DFT results

At the r2SCAN+rVV10 level, tetragonal LaAsSe (No. 139) shows an interband contribution to ε2 at 3 eV of 3.6 and an interband contribution to ε2 at 5 eV of 9.1.

According to DFT (r2SCAN), orthorhombic cobalt monoarsenide (No. 62) has an interband contribution to ε2 at 3 eV of 13 and an interband contribution to ε2 at 5 eV of 16.